According to PBEsol+DMFT, Zn2CoSn (P63/mmc) has a Sommerfeld parameter γ of 4.016 mJ/(mol K²).

According to r2SCAN+rVV10, GaS2 (P-1) has a S_vib(50 K) of 11.4 J/(mol K), a S_vib(100 K) of 30.3 J/(mol K), a S_vib(200 K) of 63.6 J/(mol K), a S_vib(298 K) of 88.5 J/(mol K), a S_vib(600 K) of 137.4 J/(mol K) and a S_vib(1000 K) of 174.9 J/(mol K).

At the PBEsol+DMFT level, RhCo2Pt (I-4m2) shows a Sommerfeld parameter γ of 47.72 mJ/(mol K²).

At the DFT (r2SCAN) level, AlCuGaMg3Y3 (P-6, No. 174) shows a hull distance of 0.0 meV per atom, a cohesive energy E_c of 3.50 eV/atom, a N(E_F) of 0.40 per eV per atom, a bare electronic specific heat coefficient γ of 8.55 mJ/(mol K²) and a mass density of 4.10 g cm⁻³.

According to PBEsol+DMFT, GeRu2SiY (I4mm, No. 107) has a Sommerfeld parameter γ of 5.700 mJ/(mol K²).

According to DFT (r2SCAN), La2O6Te (P212121, No. 19) has a S_vib(50 K) of 15.3 J/(mol K), a S_vib(100 K) of 54.0 J/(mol K), a S_vib(200 K) of 130.5 J/(mol K), a S_vib(298 K) of 194.4 J/(mol K), a S_vib(600 K) of 331.2 J/(mol K) and a S_vib(1000 K) of 441.0 J/(mol K).

At the DFT (r2SCAN) level, YCu2Zn10 (Fmmm) shows a hull distance of 29 meV per atom, a cohesive energy E_c of 2.27 eV/atom, a N(E_F) of 0.31 per eV per atom, a bare electronic specific heat coefficient γ of 9.4 mJ/(mol K²) and a mass density of 7.58 g cm⁻³.

According to DFT (r2SCAN), Zr2Cu2In intermetallic (Cmmm, No. 65) has a hull distance of 46 meV per atom, a cohesive energy E_c of 4.61 eV/atom, a N(E_F) of 0.53 per eV per atom, a bare electronic specific heat coefficient γ of 6.20 mJ/(mol K²) and a mass density of 7.77 g cm⁻³.

At the DFT (r2SCAN) level, La3MgNi8 intermetallic (R3m, No. 160) shows a hull distance of 3 meV per atom, a cohesive energy E_c of 4.49 eV/atom, a N(E_F) of 0.51 per eV per atom, a bare electronic specific heat coefficient γ of 14.5 mJ/(mol K²) and a mass density of 8.15 g cm⁻³.

According to DFT (r2SCAN), Ir5CuGa4 intermetallic (P4/mmm, No. 123) has a hull distance of 36 meV per atom, a cohesive energy E_c of 5.43 eV/atom, a N(E_F) of 0.26 per eV per atom, a bare electronic specific heat coefficient γ of 6.1 mJ/(mol K²), a mass density of 15.88 g cm⁻³ and a formation energy with SOC of -0.320 eV/atom.

According to PBEsol+DMFT, the (11-20) face of titanium molybdenum carbide TiMoC (R3m, No. 160) (4.5 Å thick layer) has a Sommerfeld parameter γ of 10.548 mJ/(mol K²).

According to DFT (r2SCAN), the lanthanum magnesium zinc sulfide La2MgZnS5 (Cmc21, No. 36) has a constant-volume heat capacity at 50 K of 53.1 J/(mol K), a constant-volume heat capacity at 100 K of 126.9 J/(mol K), a constant-volume heat capacity at 200 K of 189.0 J/(mol K), a constant-volume heat capacity at 298 K of 207.0 J/(mol K), a constant-volume heat capacity at 600 K of 219.6 J/(mol K) and a constant-volume heat capacity at 1000 K of 223.2 J/(mol K).

At the DFT (r2SCAN) level, the zirconium niobium oxide ZrNb3O6 (R-3, No. 148) shows a S_vib(50 K) of 7 J/(mol K), a S_vib(100 K) of 33 J/(mol K), a S_vib(200 K) of 107 J/(mol K), a S_vib(298 K) of 176 J/(mol K), a S_vib(600 K) of 326 J/(mol K) and a S_vib(1000 K) of 448 J/(mol K).

At the PBEsol+DMFT level, CoNi intermetallic (R-3m, No. 166) shows a Sommerfeld parameter γ of 35.78 mJ/(mol K²).

According to PBEsol+DMFT, Pd7Li (Fm-3m) (on the lattice of Pd7Ni) has a Sommerfeld parameter γ of 36.008 mJ/(mol K²).

According to PET-OMAD-S (machine-learned potential), ordered Si0.25Ge0.75O2 (C2, No. 5) has a mean linear thermal expansivity at 300 K of 17.64 ppm/°C, an average Grüneisen parameter at 300 K of 0.477, a heat capacity C_p at 300 K of 51.87 J/(mol K) and an entropy (298.15 K) of 56.88 J/(mol K).

According to DFT (r2SCAN), Zr4Ni intermetallic (C2/m, No. 12) has a hull distance of 93 meV per atom, a cohesive energy E_c of 5.57 eV/atom, a N(E_F) of 1.04 per eV per atom, a bare electronic specific heat coefficient γ of 12.25 mJ/(mol K²) and a mass density of 6.89 g cm⁻³.

At the PBEsol+DMFT level, CaCo3ZnAl intermetallic (P2/m, No. 10) shows a Sommerfeld parameter γ of 86.52 mJ/(mol K²).

According to DFT (r2SCAN), the hafnium niobium antimonide HfNbSb (Pnma, No. 62) has a hull distance of 0.0 meV per atom, a cohesive energy E_c of 5.60 eV/atom, a N(E_F) of 0.45 per eV per atom, a bare electronic specific heat coefficient γ of 3.18 mJ/(mol K²), a mass density of 10.59 g cm⁻³ and a formation energy with SOC of -0.488 eV/atom.

According to a learned potential, harmonic, on a structure that the potential relaxed and DFT didn't, the zinc titanium nitride ZnTiN2 (P3m1, No. 156) has a MLIP ratio of the top to the bottom of the first phonon gap (1 if gapless) of 1.09, a zero-point energy from a machine-learned potential of 68.7 meV per atom and a S_vib (298 K, MLIP) of 76.0 J/(mol K).

At the r2SCAN+rVV10 level, Tl3U3SnS8 (R-3m) shows a hull distance of 54 meV per atom, a cohesive energy E_c of 4.76 eV/atom, a N(E_F) of 0.26 per eV per atom, a bare electronic specific heat coefficient γ of 9.2 mJ/(mol K²), a mass density of 6.72 g cm⁻³ and a formation energy with SOC of -1.178 eV/atom.

According to DFT (r2SCAN), Sc2NiCu3 (R-3m) has a hull distance of 28 meV per atom, a cohesive energy E_c of 4.34 eV/atom, a N(E_F) of 0.65 per eV per atom, a bare electronic specific heat coefficient γ of 9.12 mJ/(mol K²) and a mass density of 6.53 g cm⁻³.

According to r2SCAN+rVV10, the calcium lanthanum antimonide CaLa3Sb4 (Pm-3m, No. 221) has a hull distance of 74 meV per atom, a cohesive energy E_c of 4.60 eV/atom, a N(E_F) of 0.60 per eV per atom, a bare electronic specific heat coefficient γ of 11.28 mJ/(mol K²), a mass density of 5.71 g cm⁻³ and a formation energy with SOC of -1.350 eV/atom.

At the PBEsol+DMFT level, the hafnium tungsten vanadium carbide Hf2W3VC6 (P3m1, No. 156) shows a Sommerfeld parameter γ of 11.10 mJ/(mol K²).

At the r2SCAN+DMFT at 600 K with a fixed double counting level, the vanadium cobalt arsenide VCoAs (Pnma, No. 62) (double counting: fixed, bands: r2scan, kelvin: 600) shows a magnetic-ion PDOS normalized to the total DOS at the poorer DMFT gap edge (0 when the gap is absent or determined by a wide band) of 0.00 % and an electronic heat capacity coefficient by DMFT of 14.7 mJ/(mol K²).

According to PBEsol+DMFT, MoS2 (R-3m) has a Sommerfeld parameter γ of 3.195 mJ/(mol K²).

At the DFT (r2SCAN) level, Fe2RhPd2 intermetallic (C2/m, No. 12) shows a hull distance of 87 meV per atom, a cohesive energy E_c of 4.70 eV/atom, a N(E_F) of 0.59 per eV per atom, a bare electronic specific heat coefficient γ of 6.95 mJ/(mol K²) and a mass density of 10.25 g cm⁻³.

According to DFT (r2SCAN), SrLaAg3 intermetallic (Cmcm, No. 63) has a hull distance of 35 meV per atom, a cohesive energy E_c of 3.13 eV/atom, a N(E_F) of 0.55 per eV per atom, a bare electronic specific heat coefficient γ of 6.50 mJ/(mol K²) and a mass density of 6.60 g cm⁻³.

According to PBEsol+DMFT, the nickel zinc oxide NiZn2O4 (Imma, No. 74) has a Sommerfeld parameter γ of 15.064 mJ/(mol K²).

At the DFT (r2SCAN) level, Sc2Pt5Si3 (Cmc21) shows a hull distance of 76 meV per atom, a cohesive energy E_c of 6.09 eV/atom, a N(E_F) of 0.38 per eV per atom, a bare electronic specific heat coefficient γ of 8.9 mJ/(mol K²), a mass density of 12.08 g cm⁻³ and a formation energy with SOC of -1.029 eV/atom.

At the PBEsol+DMFT level, V3Al (Cmcm) shows a Sommerfeld parameter γ of 6.600 mJ/(mol K²).

According to DFT (r2SCAN), ErIrSn intermetallic (P-62m, No. 189) (remark: 4f levels left out) has a hull distance of 0.0 meV per atom, a N(E_F) of 0.60 per eV per atom, a bare electronic specific heat coefficient γ of 4.26 mJ/(mol K²), a mass density of 12.86 g cm⁻³ and a formation energy with SOC of -0.945 eV/atom.